Computed values

crystal & symmetry & theory & reflectance at a wavelength of 450 nm [%] & reflectance at a wavelength of 550 nm [%] & reflectance at a wavelength of 633 nm [%] & reflectance at a wavelength of 650 nm [%] \\
\hline
SrPd4Ge12 & Im-3 & r²SCAN & 63 & 59 & 57 & 57 \\